With r2SCAN, we obtain for triclinic Na3BO3 in P-1 a volume of the unit cell of 163.7 Å³ and a number of formula units Z of 2. Calculations on YNi4In in P63mc with r2SCAN yield a cell volume (Z = 2) of 171.2 Å³ and a volume per atom of 14.27 Å³. With PBEsol, we obtain for zircon-type ScPO4 in I41/amd a unit cell volume (24 atoms) of 250.9 Å³. Calculations on CrTiN2 in P4/mmm with PBE yield a conventional cell volume of 37.05 Å³ and a number of formula units Z of 1. Calculations on PRhF6 in R-3 with PBEsol yield a unit cell volume (hexagonal axes, Z = 3) of 302.5 Å³ and a volume per atom of 12.61 Å³. With r2SCAN, we obtain for tetragonal La2SiO3S2 in I4/m a unit-cell volume (Z = 8) of 1168 Å³. Calculations on tetragonal BiCu3O4 in I-42m with PBEsol yield a cell volume (Z = 2) of 184.6 Å³ and a volume per atom of 11.54 Å³. With WC, we obtain for rhombohedral SnAu2Ba in R-3m a conventional cell volume (hexagonal axes) of 326.7 Å³ and a number of atoms in the cell of 12. Calculations on monoclinic MnNaCs2O4 in P2_1/m with r2SCAN+U yield a volume of the unit cell of 305.1 Å³ and a number of atoms in the cell of 16. With r2SCAN, we obtain for orthorhombic PdNi2P in Cmcm a unit cell volume of 189.3 Å³ and a number of formula units Z of 4. With PBEsol, we obtain for LiYbGa in P-6m2 a volume of the conventional unit cell (Z = 3) of 183.8 Å³. Calculations on monoclinic Pb4Li4YGdCa2 in C2/m with PET-OMat-S (machine-learned potential) yield a unit cell volume (Z = 2) of 614.5 Å³. With WC, we obtain for orthorhombic ordered In0.6Al0.4P0.6As0.4 in Imm2 a unit cell volume of 495.2 Å³, a number of atoms in the cell of 20 and a volume per atom of 24.76 Å³. With PBE, we obtain for orthorhombic SnRh2 in Pnma a conventional cell volume of 193.7 Å³ and a number of atoms in the cell of 12. Calculations on Mg3SeS2 in Cc with r2SCAN+rVV10 yield a cell volume of 565.0 Å³, a number of atoms in the cell of 24 and a volume per atom of 23.54 Å³. Calculations on CaFeC in P4/nmm with r2SCAN+rVV10 yield a unit cell volume of 96.00 Å³, a number of formula units Z of 2 and a volume per atom of 16.00 Å³. With PBEsol+D3(BJ)-ATM, we obtain for cubic ScB12 a volume of the conventional unit cell of 395.1 Å³ and a number of atoms in the cell of 52. Calculations on Na2UNp2Se6 in C2/m with r2SCAN+rVV10 yield a cell volume of 625.9 Å³ and a number of atoms in the cell of 22. With PBEsol, we obtain for orthorhombic Pt3Ag3Y2P2 in Fmm2 a unit cell volume of 717.1 Å³ and a number of atoms in the cell of 40. Calculations on wurtzite CdS in P63mc with BLYP yield a unit cell volume (Z = 2) of 109.9 Å³. Calculations on monoclinic In5P2AsSb2 in Cm with r2SCAN yield a volume of the conventional unit cell of 596.1 Å³ and a number of formula units Z of 2. With LDA, we obtain for ZrSn2S5Se in Cm a unit cell volume of 403.5 Å³, a number of formula units Z of 2 and a volume per atom of 22.41 Å³. With r2SCAN+D3(BJ)-ATM, we obtain for hexagonal InHf4LiC2 in P-6m2 a cell volume of 141.8 Å³ and a number of formula units Z of 1. With r2SCAN, we obtain for monoclinic Y2B2O4SeS in Cm a unit cell volume (Z = 2) of 378.6 Å³. Calculations on monoclinic Pb3SnCa2Eu in C2/c with MACE-MPA-0 (machine-learned potential) yield a unit-cell volume (Z = 4) of 919.3 Å³. Calculations on triclinic Ga8Cd7MgP8S8 in P1 with r2SCANh yield a unit cell volume of 713.0 Å³ and a number of formula units Z of 1. Calculations on rhombohedral VCuO2 in R-3m with r2SCAN yield a unit cell volume (hexagonal axes) of 130.3 Å³, a number of formula units Z of 3 and a volume per atom of 10.86 Å³. Calculations on Cd2SeTe in R-3m with rev-vdW-DF2 yield a unit cell volume (hexagonal axes, 12 atoms) of 306.8 Å³. Calculations on tetragonal InTi3 in I4/mmm with r2SCAN yield a unit cell volume (8 atoms) of 145.8 Å³. With PBEsol, we obtain for chalcostibite CuSbS2 a cell volume V of 320.0 Å³ and a number of formula units Z of 4. With PBEsol, we obtain for tetragonal Al8Ga4AuPtY2 in I4/mmm a unit-cell volume (32 atoms) of 582.1 Å³. With MACE-MPA-0 (machine-learned potential), we obtain for tetragonal HfAl2BaO6 in P4/mmm a cell volume of 108.4 Å³ and a number of atoms in the cell of 10.